NaIn(TeO3)2 (space group Pbca)
functional: RPBE
volume of the unit cell (Z = 8): 1335 Å³

W3Ta2 (space group #166)
functional: GGA-PBEsol
volume of the unit cell (hexagonal axes, 15 atoms): 245.3 Å³

NaAuSe (space group P4/nmm)
functional: PET-OMat-S (machine-learned potential)
cell volume V (Z = 2): 132.3 Å³

MgTi (space group #129)
functional: r²SCAN+rVV10
unit cell volume (4 atoms): 77.20 Å³
volume per atom: 19.30 Å³